Calculated properties

At the GGA-PBEsol level, YGeTeO6 [P312] shows a unit cell volume (Z = 1) of 112.5 Å³ and a volume per atom of 12.50 Å³.
According to r2SCAN-L, Co2NiCdN [P4/mmm] has a conventional cell volume of 56.96 Å³, a number of formula units Z of 1 and a volume per atom of 11.39 Å³.